First-principles data

DFT (r2SCAN) run on Ag2CuPS4 in I-4, (100) surface, 13.8 Å film finished: surface energy σ = 0.4 J/m²
hybrid DFT (HSE06) run on CuSbSnS4 in Imma, #74, Hg substitutional on Sb (HgSb), 1/4 substitution (remark: doubtful: it includes the strain energy of another functional's geometry) finished: substitution energy E_sub = 0.2 eV